First-principles data

r²SCAN gives Sb<sub>4</sub>TiZr<sub>3</sub> (R3) a ħω_p of 3.60 eV, a √⟨v_F²⟩ of 4.85 ×10⁵ m/s, a ρλ of 19.2 ×10⁻¹⁶ Ω m², a smallest principal plasma frequency of 3.58 eV, a plasma frequency along the direction where it is highest of 3.62 eV and a ρλ product along the best axis of 19.1 ×10⁻¹⁶ Ω m².

r²SCAN predicts that Al<sub>2</sub>NiPt (P4/mmm) has a ħω_p of 7.10 eV, a √⟨v_F²⟩ of 8.41 ×10⁵ m/s, a ρλ of 8.42 ×10⁻¹⁶ Ω m², a smallest principal plasma frequency of 6.70 eV, a plasma frequency along the direction where it is highest of 7.29 eV and a ρλ product along the best axis of 8.25 ×10⁻¹⁶ Ω m².

r²SCAN gives FeHPSc (P4/nmm) a ħω_p of 1.78 eV, a √⟨v_F²⟩ of 2.93 ×10⁵ m/s, a ρλ of 48.8 ×10⁻¹⁶ Ω m², a smallest principal plasma frequency of 1.66 eV, a plasma frequency along the direction where it is highest of 1.83 eV and a ρλ product along the best axis of 45.5 ×10⁻¹⁶ Ω m².

r²SCAN predicts that GaNi<sub>4</sub>SbZr<sub>2</sub> (P-3m1) has a ħω_p of 3.57 eV, a √⟨v_F²⟩ of 3.69 ×10⁵ m/s, a ρλ of 15.6 ×10⁻¹⁶ Ω m², a smallest principal plasma frequency of 1.82 eV, a plasma frequency along the direction where it is highest of 4.18 eV and a ρλ product along the best axis of 12.1 ×10⁻¹⁶ Ω m².

r²SCAN gives CrGa<sub>2</sub>Ti<sub>8</sub> (Immm) a ħω_p of 1.68 eV, a √⟨v_F²⟩ of 1.56 ×10⁵ m/s, a ρλ of 28.7 ×10⁻¹⁶ Ω m², a smallest principal plasma frequency of 1.37 eV, a plasma frequency along the direction where it is highest of 2.00 eV and a ρλ product along the best axis of 20.7 ×10⁻¹⁶ Ω m².

r²SCAN predicts that PdRhSnZn (F-43m) has a ħω_p of 6.64 eV, a √⟨v_F²⟩ of 7.21 ×10⁵ m/s and a ρλ of 8.50 ×10⁻¹⁶ Ω m².

r²SCAN predicts that Ca<sub>2</sub>GeMgN (P4/mmm) has a ħω_p of 3.26 eV, a √⟨v_F²⟩ of 4.82 ×10⁵ m/s, a ρλ of 24.4 ×10⁻¹⁶ Ω m², a smallest principal plasma frequency of 2.18 eV, a plasma frequency along the direction where it is highest of 4.73 eV and a ρλ product along the best axis of 12.7 ×10⁻¹⁶ Ω m².

r²SCAN predicts that AgAl<sub>3</sub>Sr<sub>2</sub>Zn<sub>4</sub> (P-4m2) has a ħω_p of 5.14 eV, a √⟨v_F²⟩ of 6.96 ×10⁵ m/s, a ρλ of 14.3 ×10⁻¹⁶ Ω m², a smallest principal plasma frequency of 4.50 eV, a plasma frequency along the direction where it is highest of 5.43 eV and a ρλ product along the best axis of 12.7 ×10⁻¹⁶ Ω m².

r²SCAN gives Cr<sub>2</sub>Te<sub>4</sub>V (C2/m) a ħω_p of 1.51 eV, a √⟨v_F²⟩ of 2.66 ×10⁵ m/s, a ρλ of 62.3 ×10⁻¹⁶ Ω m², a smallest principal plasma frequency of 1.08 eV, a plasma frequency along the direction where it is highest of 1.71 eV and a ρλ product along the best axis of 51.3 ×10⁻¹⁶ Ω m².

r²SCAN predicts that AlPd<sub>8</sub>Pt<sub>2</sub> (C2/m) has a ħω_p of 4.01 eV, a √⟨v_F²⟩ of 2.72 ×10⁵ m/s, a ρλ of 10.3 ×10⁻¹⁶ Ω m², a smallest principal plasma frequency of 3.72 eV, a plasma frequency along the direction where it is highest of 4.22 eV and a ρλ product along the best axis of 9.21 ×10⁻¹⁶ Ω m².

r²SCAN predicts that Fe<sub>4</sub>Mn (Fmmm) has a ħω_p of 4.06 eV, a √⟨v_F²⟩ of 3.16 ×10⁵ m/s, a ρλ of 11.4 ×10⁻¹⁶ Ω m², a smallest principal plasma frequency of 1.35 eV, a plasma frequency along the direction where it is highest of 4.89 eV and a ρλ product along the best axis of 7.21 ×10⁻¹⁶ Ω m².

r²SCAN gives Ba8Au2P (C2/m) a ħω_p of 1.17 eV, a √⟨v_F²⟩ of 2.00 ×10⁵ m/s, a ρλ of 76.6 ×10⁻¹⁶ Ω m², a smallest principal plasma frequency of 1.07 eV, a plasma frequency along the direction where it is highest of 1.26 eV and a ρλ product along the best axis of 68.6 ×10⁻¹⁶ Ω m².

r²SCAN gives La2Ni7P4 (Pmn21) a ħω_p of 1.84 eV, a √⟨v_F²⟩ of 1.91 ×10⁵ m/s, a ρλ of 30.2 ×10⁻¹⁶ Ω m², a smallest principal plasma frequency of 1.32 eV, a plasma frequency along the direction where it is highest of 2.37 eV and a ρλ product along the best axis of 18.3 ×10⁻¹⁶ Ω m².

r²SCAN gives Cu2AuZn2 (C2/m) a ħω_p of 8.40 eV, a √⟨v_F²⟩ of 12.5 ×10⁵ m/s, a ρλ of 8.97 ×10⁻¹⁶ Ω m², a smallest principal plasma frequency of 7.23 eV, a plasma frequency along the direction where it is highest of 9.48 eV and a ρλ product along the best axis of 7.41 ×10⁻¹⁶ Ω m².

r²SCAN predicts that AlHfPt (P-62m) has a ħω_p of 3.45 eV, a √⟨v_F²⟩ of 3.45 ×10⁵ m/s, a ρλ of 16.1 ×10⁻¹⁶ Ω m², a smallest principal plasma frequency of 2.55 eV, a plasma frequency along the direction where it is highest of 4.76 eV and a ρλ product along the best axis of 8.88 ×10⁻¹⁶ Ω m².

r²SCAN gives Ir<sub>2</sub>MnRu (I4/mmm) a ħω_p of 5.12 eV, a √⟨v_F²⟩ of 4.34 ×10⁵ m/s, a ρλ of 8.87 ×10⁻¹⁶ Ω m², a smallest principal plasma frequency of 2.88 eV, a plasma frequency along the direction where it is highest of 5.93 eV and a ρλ product along the best axis of 6.70 ×10⁻¹⁶ Ω m².